{"compound": "D023 Pd₃In", "method": "optB86b-vdW", "cell volume [Å³]": 256.2, "number of atoms in the cell": 16}
{"compound": "Sc₂TiZn₃", "space_group": "P4/mmm, #123", "method": "PET-MAD-S 1.6 (machine-learned potential)", "unit cell volume (Z = 1) [Å³]": 104.8}
{"compound": "CsSnF₃", "space_group": "R3c, #161", "method": "DFT-r2SCAN", "unit cell volume (hexagonal axes, 30 atoms) [Å³]": 684.5}
{"compound": "HfTaSi", "space_group": "P4/mbm, #127", "method": "AM05", "unit cell volume [Å³]": 201.3, "number of formula units Z": 4}
{"compound": "AuAgCu₂", "space_group": "P4/mmm, #123", "method": "DFT-HSE06", "cell volume V (Z = 1) [Å³]": 59.33}
{"compound": "V₇Ni", "space_group": "Pm3̄, #200", "method": "DFT-r2SCAN", "conventional cell volume (8 atoms) [Å³]": 103.7, "volume per atom [Å³]": 12.96}
{"compound": "ZrTiPt2Si2", "space_group": "R3m", "method": "DFT-PBEsol", "volume of the conventional unit cell (hexagonal axes) [Å³]": 317.6, "number of formula units Z": 3}
{"compound": "HgCd₃S₂Te₂", "space_group": "P3m1, #156", "method": "DFT-HSE06", "unit cell volume [Å³]": 242.0, "number of atoms in the cell": 8}
{"compound": "Rb5Li6B11O22", "space_group": "C2", "method": "DFT-r2SCAN", "cell volume V [Å³]": 1094, "number of formula units Z": 2}
{"compound": "MnNi₇", "space_group": "R3̄m, #166", "method": "DFT-PBEsol", "conventional cell volume (hexagonal axes) [Å³]": 253.9, "number of atoms in the cell": 24, "volume per atom [Å³]": 10.58}
{"compound": "Ti2CrAl", "space_group": "P4/mmm", "method": "DFT-r2SCAN", "unit-cell volume (4 atoms) [Å³]": 60.44, "volume per atom [Å³]": 15.11}
{"compound": "1T-HfSe2", "space_group": "P-3m1", "method": "CHGNet 0.3.0+D3(BJ) (machine-learned potential)", "conventional cell volume [Å³]": 71.64, "number of atoms in the cell": 3}
{"compound": "GaSbO₄", "space_group": "Pnc2, #30", "method": "DFT-r2SCAN", "volume of the conventional unit cell (12 atoms) [Å³]": 127.4}
{"compound": "TlSbF₆", "space_group": "R3̄m, #166", "method": "DFT-r2SCAN", "unit cell volume (hexagonal axes) [Å³]": 401.8, "number of formula units Z": 3, "volume per atom [Å³]": 16.74}
{"compound": "Ga2Al3Sb5", "space_group": "R3m", "method": "DFT-r2SCAN", "conventional cell volume (hexagonal axes) [Å³]": 878.2, "number of formula units Z": 3}
{"compound": "MnSb", "space_group": "F-43m", "method": "SevenNet-l3i5 (machine-learned potential)", "unit cell volume [Å³]": 237.6, "number of atoms in the cell": 8}
{"compound": "YbNi₄Cd", "space_group": "F4̄3m, #216", "method": "DFT-HSE06", "cell volume [Å³]": 341.2, "number of formula units Z": 4}
{"compound": "PtAgO₂", "space_group": "P2/m, #10", "method": "DFT-r2SCAN", "unit cell volume (8 atoms) [Å³]": 109.1, "volume per atom [Å³]": 13.63}
{"compound": "Sn₂P₂Se₆", "space_group": "R3̄, #148", "method": "r²SCAN+rVV10", "unit cell volume (hexagonal axes, Z = 3) [Å³]": 820.2}
{"compound": "RhPt", "space_group": "P4/mmm, #123", "method": "SevenNet-0 (machine-learned potential)", "unit cell volume [Å³]": 29.96, "number of formula units Z": 1, "volume per atom [Å³]": 14.98}
{"compound": "ScIn₃Al₂N₆", "space_group": "Cm, #8", "method": "DFT-PBEsol", "volume of the conventional unit cell (Z = 2) [Å³]": 324.1}
{"compound": "La12Cu11AuO36", "space_group": "P-1", "method": "DFT-r2SCAN", "conventional cell volume (Z = 1) [Å³]": 702.0, "volume per atom [Å³]": 11.70}
{"compound": "rock-salt SrSe", "space_group": "Fm-3m", "method": "LAK", "unit-cell volume [Å³]": 252.8, "number of atoms in the cell": 8, "volume per atom [Å³]": 31.61}
{"compound": "Ba6Ga10Al2O23(O2)", "space_group": "C2", "method": "DFT-r2SCAN", "unit-cell volume (Z = 2) [Å³]": 1333, "volume per atom [Å³]": 15.50}